First-principles data

formula & symmetry & theory & total spin moment per formula unit [μB] \\
\hline
InAlO$_{2}$ & #166 & DFT-r2SCAN & 0.00 \\
alpha-tin(II) oxide & #129 & r²SCAN+U & 0.00 \\
K$_{6}$MgBr$_{8}$ & #225 & DFT-r2SCAN & 0.00 \\
Cs$_{2}$AgU$_{3}$S$_{8}$ & #8 & r²SCAN+rVV10 & 5.00 \\